Formula  Space group  Case  Theory  Remark  Result  experiment
ZrW7  Im-3m  -  r2SCAN  -  density ρ 17.44 g/cm³; energy above the convex hull of competing phases 99 meV per atom; crystal binding energy relative to isolated atoms 7.63 eV/atom; D(E_F) 0.36 per eV per atom  -
MgRhAuIn  P4mm  -  r2SCAN  -  number of 5p electrons per indium atom in filled states 2.3; centre of gravity of the occupied In 5p states with respect to the Fermi energy -4.02 eV  -
CsNS2O4F2  P21/c  -  r2SCAN shifted to the HSE06 gap  -  refractive index n (λ → ∞) 1.53; high-frequency relative permittivity 2.34; real refractive index (589 nm) 1.54; static electronic birefringence 0.022; 589 nm birefringence 0.022; Abbe value 72  -
LaCoRuGe2  I-4m2  -  r2SCAN  -  elastic stiffness constant C11 227 GPa; elastic stiffness constant C12 91.8 GPa; elastic stiffness constant C13 80.0 GPa; elastic stiffness constant C33 151 GPa; elastic stiffness constant C44 77.6 GPa; elastic stiffness constant C66 90.6 GPa  -
C23H32O6  P1  -  r2SCAN+rVV10  -  elastic stiffness constant C44 12.7 GPa; elastic stiffness constant C55 5.7 GPa; elastic stiffness constant C66 4.3 GPa; elastic stiffness constant C14 0.0 GPa; elastic stiffness constant C15 -4.2 GPa; elastic stiffness constant C16 1.4 GPa  -
RbAgTcCl6  P-31c  -  r2SCAN+rVV10  -  number of 3p electrons per chlorine atom in filled states 5.5; centre of gravity of the occupied Cl 3p states with respect to the top of the valence band -2.68 eV  -
CaPd3Au2  P6/mmm  -  r2SCAN  -  (ρλ)_max (worst transport axis) 18.3 ×10⁻¹⁶ Ω m²  -
Li16Ta2ON8  R-3  calculated at 600 K  r2SCAN  -  upper cut-off frequency enclosing 50% of the integrated spectral thermal conductivity κ(ω) for 100 nm grains 77 cm⁻¹; upper cut-off frequency enclosing 90% of the integrated spectral thermal conductivity κ(ω) for 100 nm grains 256 cm⁻¹  -
Gd5Y3O12(011) surface  I2_12_12_1  -  r2SCAN  -  specific surface energy 1.3 J/m2  -
Na3TeF  Pm-3m  +3.6% uniaxial strain along [111]  SCAN0  -  calculated E_gap 4.2 eV  -
tetragonal Nb5Ge3  -  -  r2SCAN  -  a-axis resistivity at 300 K 34 μΩ cm; ρ (I ∥ c) at 300 K 36 μΩ cm  resistivity 118.2 μΩ cm, resistivity 118.2 μΩ cm (α, 298 K)
ZrSi4C5  R3m  -  PBEsol  -  CBM effective mass 0.31 mₑ  -
Zn2InPN4  Pmn2_1  -  r2SCAN  -  r2SCAN phonon thermal conductivity in the a direction at 300 K from Boltzmann transport theory 31.44 W/mK; lattice thermal cond. κ_latt ∥ b (T = 300 K, r2SCAN, Boltzmann eq.) 23.62 W/mK; lattice thermal conductivity κ_L in the c direction at 300 K from the phonon BTE with the r2SCAN functional 31.38 W/mK; phonon mean free path at which the normalized cumulative κ_L reaches 0.5 (BTE with r2SCAN, T = 300 K) 367.5 nm; lattice contribution to the thermal conductivity at 300 K (directional average, single isotope per element, r2SCAN + BTE) 29.58 W/mK; four-phonon scattering fraction for heat-carrying modes at 300 K from the Boltzmann transport equation with r2SCAN 3.7 %  -
PbSnTe2  P4/mmm  -  HSE06 with spin–orbit coupling  -  ratio of a-axis electrical conductivity to relaxation time at 300 K without doping 1.5 ×10¹⁸ per Ω m s; ratio of a-axis electrical conductivity to relaxation time at 600 K without doping 4.5 ×10¹⁸ per Ω m s; ratio of a-axis electrical conductivity to relaxation time at 900 K without doping 7.9 ×10¹⁸ per Ω m s; undoped conductivity σ along lattice vector c divided by scattering time τ at 300 K 1.4 ×10¹⁸ per Ω m s; undoped conductivity σ along lattice vector c divided by scattering time τ at 600 K 4.5 ×10¹⁸ per Ω m s; undoped conductivity σ along lattice vector c divided by scattering time τ at 900 K 7.8 ×10¹⁸ per Ω m s  -
amorphous Zn69Hf26Si5 oxide  -  -  r2SCAN+rVV10  a learned potential made the glass; this method failed its lab check; its conductivities tend to be low  k_AF (T = 100 K) 0.418 W/mK; k_AF (T = 150 K) 0.544 W/mK; k_AF (T = 200 K) 0.631 W/mK; k_AF (T = 250 K) 0.691 W/mK; k_AF (T = 400 K) 0.785 W/mK; k_AF (T = 500 K) 0.813 W/mK  -
LaMnIn5  P4/mmm  -  r2SCAN  -  bulk modulus 54 GPa  -
InHfSbO6  P-31c  calculated at 600 K  r2SCAN  -  frequency ω at which the normalized cumulative κ_L reaches 50% 59 cm⁻¹; frequency ω at which the normalized cumulative κ_L reaches 90% 217 cm⁻¹  -
Hg7InS6Cl5  P-1  -  vdW-DF2  -  formation energy -0.4 eV/atom  -
P-62m NaO(0001) on R-3 CrBr3(0001)  -  -  r2SCAN+rVV10  -  ideal work of separation (W_sep) 0.298 J/m2; closest atomic contact across the interface 2.89 Å; interface dipole potential -1.89 eV  -
LiScP2O7  P2_1  -  r2SCAN with spin–orbit coupling  -  r2SCAN gap with SOC 5.54 eV  -
K3PuBr7  Cm  -  r2SCAN+rVV10  -  hole effective density of states (Nv) at 300 K 2.6e+20 per cm³; energy separation to the next valence band of the same spin 0.37 eV; energy spacing ΔE between the α- and β-spin valence-band tops 0.09 eV  -
NiAs-type FeN  P63/mmc  -  r2SCAN  -  hyperbolic spectral bandwidth Δ(ħω) 0.00 eV; avg. Im ε_inter for λ from 800 to 2500 nm 46  -
TaCoP2  Pnma  -  r2SCAN  -  ε′(633 nm) 9.7; imaginary dielectric function ε_2(633 nm) 16  -
Ba4Mn2TaSbO11F(213) surface  I4mm  -  r2SCAN  -  specific surface energy 1.1 J/m2  -